DFT results

## double perovskite SFMO [I4/m]
r2SCAN meta-GGA results
least plasma energy over polarisations: 2.85 eV
ratio of the second-greatest to the greatest of the three principal plasma energies: 0.98
share of sunlight that a flat surface absorbs: 73 %
transmittance of daylight through a film 200 nm thick: 37 %
plasmonic quality −ε1/ε2 at 555 nm: 0.00
reflectance at 555 nm: 14 %

## Mo2C8O2NCl4 [Amm2], wavelength: 633, thickness: 10
r2SCAN meta-GGA results
least plasma energy over polarisations: 0.18 eV
ratio of the second-greatest to the greatest of the three principal plasma energies: 0.42
width of the clear window above the lowest plasmon: 0.50 eV
reflectance at 633 nm: 37 %
plasmonic quality −ε1/ε2 at 633 nm: 0.00
lightness L*: 63

## 3R-TaS2 [R3m], wavelength: 633, thickness: 10
r2SCAN meta-GGA results
least plasma energy over polarisations: 0.56 eV
ratio of the second-greatest to the greatest of the three principal plasma energies: 1
width of the clear window above the lowest plasmon: 0.80 eV
reflectance at 633 nm: 22 %
plasmonic quality −ε1/ε2 at 633 nm: 0.00
lightness L*: 55